First-principles data

- zinc-blende GaAs: MS2 unit cell volume 181.0 Å³, number of formula units Z 4
- Cu2MgGeSe4 [#31]: r²SCAN+rVV10 unit cell volume 357.4 Å³, number of atoms in the cell 16
- AgTlSe2 [#166]: PBEsol unit cell volume (hexagonal axes, 12 atoms) 270.5 Å³, volume per atom 22.55 Å³
- AlTaO4 [Pbcn]: r²SCANh unit cell volume 238.6 Å³, number of formula units Z 4
- LuBiV2O8 [#82]: PET-OMat-S (machine-learned potential) unit cell volume 296.5 Å³, number of formula units Z 2
- NaLiZr4N6 [#151]: r2SCAN unit cell volume (36 atoms) 434.9 Å³
- Ca2CdSb2 [#36]: HSE06 unit cell volume 601.0 Å³, number of atoms in the cell 20, volume per atom 30.05 Å³
- CsN2 [#139]: r²SCAN+SOC unit cell volume 155.0 Å³, number of atoms in the cell 6